r²SCAN run on Sr2PbZrO6 (P21/c, #14) finished: electron effective mass m* = 0.50 m0
HSE run on zinc-blende CdTe (F-43m), In on Cd's site next to a vacancy of Cd finished: association energy (positive = bound) for (In_{Cd}–V_{Cd})^{+} formed from In_{Cd}^{+} + V_{Cd}^{0} = 0.21 eV, association energy (positive = bound) for (In_{Cd}–V_{Cd})^{-} formed from In_{Cd}^{+} + V_{Cd}^{2-} = 0.65 eV
r²SCAN run on Ru2Ge (Pnma, #62) finished: R(450 nm) = 58 %, R(550 nm) = 62 %, R(633 nm) = 62 %, R(650 nm) = 62 %
r²SCAN+U run on CaMnSnO4 (Imma, #74) finished: splitting between the top valence band and the next same-spin band = 0.00 eV
r²SCAN+rVV10 with HSE06 band edges run on ordered Cd0.5Zn0.5Se (P3m1, #156), nitrogen replacing selenium, 1b position, (x, y, z) = (1/3, 2/3, 0.85), growth chemical potentials giving the defect its lowest E_form (remark: further charges may be stable) finished: energy of defect formation with the Fermi level at the gap centre = 2.25 eV
r²SCAN run on Sc3InAl (Cmcm, #63) finished: calculated density = 4.24 g/cm³
DFT-LDA run on Au3Cu (P4/mmm, #123) finished: electronic density of states near the Fermi level (within about 0.2 eV) = 0.274 states/eV per atom
r²SCAN run on Ca2ZnSn (P21/m, #11) finished: partial DOS of Ca 3d states at E_F per eV and Ca atom = 0.050, partial DOS of Zn 3d states at E_F per eV and Zn atom = 0.001, partial DOS of Sn 5s states at E_F per eV and Sn atom = 0.001, partial DOS of Sn 5p states at E_F per eV and Sn atom = 0.081
SCAN run on Pb3HgSnS5 (R3m, #160) finished: reciprocal of the direction-averaged inverse hole effective mass = 0.351 m0
r²SCAN run on HoAu3Al7 (R-3c) finished: number of 5d electrons per holmium atom in filled states = 2.3, centroid of the occupied Ho 5d PDOS (E_F = 0) = -2.55 eV, number of 5d electrons per gold atom in filled states = 9.5, centroid of the occupied Au 5d PDOS (E_F = 0) = -6.18 eV, number of 3p electrons per aluminum atom in filled states = 2.3, centroid of the occupied Al 3p PDOS (E_F = 0) = -3.87 eV
r²SCAN+rVV10 run on tetragonal InGaP2(001) [zincblende (100)]/chalcopyrite MgGeP2(001) interface finished: shortest interatomic distance across the interface = 2.34 angstrom
HSE06 with spin–orbit coupling run on MgAl2Se4 (I-4), electrons finished: S at carrier concentration 1e+18 cm⁻³ and T = 300 K = -381 uV/K, S at carrier concentration 1e+19 cm⁻³ and T = 300 K = -196 uV/K, S at carrier concentration 1e+20 cm⁻³ and T = 300 K = -80 uV/K, S at carrier concentration 1e+21 cm⁻³ and T = 300 K = -31 uV/K
r²SCAN run on Mn4Al3 (I4/mmm, #139) finished: electronic density of states near the Fermi level (within about 0.2 eV) = 0.778 states/eV per atom
HSE run on barium calcium tungstate (Ba2CaWO6) (I4/m, #87) finished: formation energy per atom = -2.85 eV per atom
r²SCAN+rVV10 run on Tl2TiCl5F (I4mm, #107) finished: number of 6s electrons per thallium atom in filled states = 2.0, DOS-weighted average of E − E_VBM over occupied Tl 6s states = -2.77 eV, number of 6p electrons per thallium atom in filled states = 0.5, DOS-weighted average of E − E_VBM over occupied Tl 6p states = -2.37 eV, number of 3d electrons per titanium atom in filled states = 2.1, DOS-weighted average of E − E_VBM over occupied Ti 3d states = -3.20 eV
r²SCAN run on La2ScAu3Ga4 (P-4m2) finished: cell volume per atom = 21.4 Å3/atom